Calculated properties

formula & symmetry & method & result \\
\hline
RuMo$_{4}$ & I4/mmm & GGA-PBE & cell volume V 156.6 Å³; number of formula units Z 2 \\
TiFeRuSi & F-43m & r²SCAN & unit cell volume (Z = 4) 197.3 Å³ \\